Calculated properties

compound  space group  system  theory  remark  result  experiment
Al5P3As2  R3m  +1.2% biaxial strain in the (0001) plane  PBEsol  -  lowest ω$_{opt}$(Γ) (< 0 if imaginary) 55.45 cm^-1; mean κ$_{lat}$ (T = 300 K) 41.44 W/mK; lattice thermal conductivity κ$_{⊥}$ (normal to c) at 300 K 49.12 W/mK; isotopically pure lattice thermal conductivity κ$_{pure}$ at 300 K, averaged over x, y and z 41.44 W/mK  -
NaAgH3  I4/mmm  -  PET-OMat-S (machine-learned potential)  -  lowest ω$_{opt}$(Γ) (< 0 if imaginary) 132.9 cm^-1  -
Ge5S2Se3  I4/mmm  -  rev-vdW-DF2  -  lowest ω$_{opt}$(Γ) (< 0 if imaginary) -118.6 cm^-1  -
ZrVGa  I4/mmm  -  HSE06  -  lowest ω$_{opt}$(Γ) (< 0 if imaginary) 117.3 cm^-1  -
orthorhombic FeHHf  Pmma  -  SevenNet-l3i5 (machine-learned potential)  -  lowest ω$_{opt}$(Γ) (< 0 if imaginary) 91.53 cm^-1  -
tetragonal ordered AlAs$_{0.4}$Sb$_{0.6}$  I-4m2  (001) plane strained biaxially by -1%  r2SCAN  -  lowest ω$_{opt}$(Γ) (< 0 if imaginary) 56.89 cm^-1; mean κ$_{lat}$ (T = 300 K) 38.66 W/mK; lattice thermal conductivity κ$_{⊥}$ (normal to c) at 300 K 44.53 W/mK; isotopically pure lattice thermal conductivity κ$_{pure}$ at 300 K, averaged over x, y and z 39.58 W/mK  -
orthorhombic Ag$_{3}$PS$_{4}$  Pmn2$_{1}$  (100) plane strained biaxially by +1%  PBEsol  -  lowest ω$_{opt}$(Γ) (< 0 if imaginary) 31.97 cm^-1  -
TaSc2Ru3  P4/mmm  -  HSE06  -  lowest ω$_{opt}$(Γ) (< 0 if imaginary) 90.32 cm^-1  -
ScAu2AgGa2  P-3m1  -  MACE-MPA-0 (machine-learned potential)  -  lowest ω$_{opt}$(Γ) (< 0 if imaginary) 16.26 cm^-1  -
monoclinic Ge$_{3}$PbSi$_{3}$Sn  Pm  (001) plane strained biaxially by -1.6%  PBEsol  -  lowest ω$_{opt}$(Γ) (< 0 if imaginary) 31.97 cm^-1  -
rhombohedral AlGaMg$_{3}$O$_{6}$  R3m  -  PBEsol  -  lowest ω$_{opt}$(Γ) (< 0 if imaginary) 76.74 cm^-1; ⟨ε$_{∞}$⟩ 3.392; orientationally averaged refractive index in the long-wavelength limit 1.842; birefringence (n$_{e}$ − n$_{o}$) -0.005  -
tetragonal Na$_{2}$O$_{4}$RbSb  I-42m  (001) plane strained biaxially by +3%  r2SCAN+D3(BJ)  -  lowest ω$_{opt}$(Γ) (< 0 if imaginary) 100.1 cm^-1; ⟨ε$_{∞}$⟩ 2.714; orientationally averaged refractive index in the long-wavelength limit 1.647; birefringence (n$_{e}$ − n$_{o}$) 0.015  -
cubic LiRhSbSc  F-43m  -  PET-OMAD-S (machine-learned potential)  -  lowest ω$_{opt}$(Γ) (< 0 if imaginary) 150.9 cm^-1; mean κ$_{lat}$ (T = 300 K) 6.959 W/mK; isotopically pure lattice thermal conductivity κ$_{pure}$ at 300 K, averaged over x, y and z 6.995 W/mK  -
tetragonal Cu$_{2}$GaMg  P4/mmm  sheared by +1.2% between the [100] and [001] axes  SevenNet-l3i5 (machine-learned potential)  doubtful: it relaxed to a cell whose proportions differ from the given one's by over 8%  lowest ω$_{opt}$(Γ) (< 0 if imaginary) 109.2 cm^-1  -
tetragonal Ta$_{3}$V$_{2}$  I4/mmm  -  PBEsol  -  lowest ω$_{opt}$(Γ) (< 0 if imaginary) 67.23 cm^-1  -
GaAlNAs  P-4m2  on the lattice of GaAlNP  r2SCAN  -  lowest ω$_{opt}$(Γ) (< 0 if imaginary) 75.54 cm^-1  -
Pd3Ga2  I4/mmm  -  r2SCAN  -  lowest ω$_{opt}$(Γ) (< 0 if imaginary) 67.38 cm^-1  -
tetragonal AsLa$_{2}$N  P4/mmm  -  HSE06  -  lowest ω$_{opt}$(Γ) (< 0 if imaginary) -220.2 cm^-1  -
Ga2B2As3Sb  R3m  -  MACE-MPA-0 (machine-learned potential)  -  lowest ω$_{opt}$(Γ) (< 0 if imaginary) 50.53 cm^-1  -
A15 IrV$_{3}$  -  uniaxial [001] strain of +1.5%  r2SCAN  -  lowest ω$_{opt}$(Γ) (< 0 if imaginary) 135.4 cm^-1  -
rhombohedral ordered AlP$_{0.2}$Sb$_{0.8}$  R3m  -  r2SCAN  -  lowest ω$_{opt}$(Γ) (< 0 if imaginary) 41.41 cm^-1; mean κ$_{lat}$ (T = 300 K) 26.45 W/mK; lattice thermal conductivity κ$_{⊥}$ (normal to c) at 300 K 29.59 W/mK; isotopically pure lattice thermal conductivity κ$_{pure}$ at 300 K, averaged over x, y and z 27.07 W/mK  -
orthorhombic Ge  Cmcm  -  r2SCAN  -  lowest ω$_{opt}$(Γ) (< 0 if imaginary) 32.94 cm^-1; mean κ$_{lat}$ (T = 300 K) 23.95 W/mK; isotopically pure lattice thermal conductivity κ$_{pure}$ at 300 K, averaged over x, y and z 26.01 W/mK  Ge (phase not stated): thermal conductivity 60 W/(m K) (300 K, n-type, resistivity 1.89e-6 ohm m)
tetragonal CrFeV$_{4}$  P4/mmm  (001) plane strained biaxially by +2%  PET-OMAD-S (machine-learned potential)  -  lowest ω$_{opt}$(Γ) (< 0 if imaginary) 105.4 cm^-1  -
orthorhombic Mo$_{4}$TaW  Cmmm  (010) plane strained biaxially by -3%, remaining dimensions unchanged  r2SCAN  -  lowest ω$_{opt}$(Γ) (< 0 if imaginary) 152.9 cm^-1  -
Rb2TeS2  Cmc21  +2% biaxial strain in the (001) plane  r2SCAN  -  lowest ω$_{opt}$(Γ) (< 0 if imaginary) 38.97 cm^-1; ⟨ε$_{∞}$⟩ 4.534; orientationally averaged refractive index in the long-wavelength limit 2.129  -
monoclinic KNaO$_{2}$Tl$_{2}$  Cm  -  r2SCAN  -  lowest ω$_{opt}$(Γ) (< 0 if imaginary) 53.66 cm^-1; ⟨ε$_{∞}$⟩ 4.790; orientationally averaged refractive index in the long-wavelength limit 2.189  -
cubic AlMn$_{4}$Nb  F-43m  -  MACE-MPA-0 (machine-learned potential)  -  lowest ω$_{opt}$(Γ) (< 0 if imaginary) 94.71 cm^-1  -
orthorhombic CoW  Pmma  (001) plane strained biaxially by +0.75%  HSE06  -  lowest ω$_{opt}$(Γ) (< 0 if imaginary) 57.04 cm^-1  -
K2CuI  Cmcm  -  LDA  -  lowest ω$_{opt}$(Γ) (< 0 if imaginary) 13.75 cm^-1  -
monoclinic Br$_{2}$CoF$_{2}$K$_{2}$  C2/m  -  HSE06  -  lowest ω$_{opt}$(Γ) (< 0 if imaginary) 64.50 cm^-1  -
cubic LaS$_{4}$Sc$_{3}$  Pm-3m  (001) plane strained biaxially by +1.5%, remaining dimensions unchanged  HSE12  -  lowest ω$_{opt}$(Γ) (< 0 if imaginary) 89.76 cm^-1  -
trigonal GeS$_{3}$Se$_{3}$Zr$_{2}$  P3m1  -  r2SCAN+rVV10  -  lowest ω$_{opt}$(Γ) (< 0 if imaginary) 22.37 cm^-1  -